We ran HSE06 on calcium lead selenide (Ca<sub>3</sub>PbSe<sub>4</sub>) (Imma) and found that its energy difference ΔE with respect to the P4/mmm ordered configuration is 0.268 meV per atom.